| Formula | Symmetry | Case | Theory | Static permittivity entered in the AMSET transport calculation | Effective polar phonon energy [meV] |
|---|---|---|---|---|---|
| PbGeTe<sub>2</sub> | R3m, rhombohedral | temperature: 600, carriers: holes, doping: 19 | phonons at Γ and the response to a field (r2SCAN+rVV10) | 205.5 | 17 |
| BeNH | P4/nmm, tetragonal | temperature: 300, carriers: electrons, doping: 19 | phonons at Γ and the response to a field (r2SCAN+rVV10) | 5.3 | 126 |
| GeSiSbP<sub>3</sub> | Pnma, orthorhombic | temperature: 300, bands: hse06, carriers: holes, doping: 19 | phonons at Γ and the response to a field (r2SCAN+rVV10) | 11.4 | 34 |
| stannite Cu<sub>2</sub>MgSnS<sub>4</sub> | - | - | phonons at Γ and the response to a field (r2SCAN) | 10.0 | 37 |
| Y2CBr2 | P-3m1 | - | phonons at Γ and the response to a field (r2SCAN+rVV10) | 24.6 | 46 |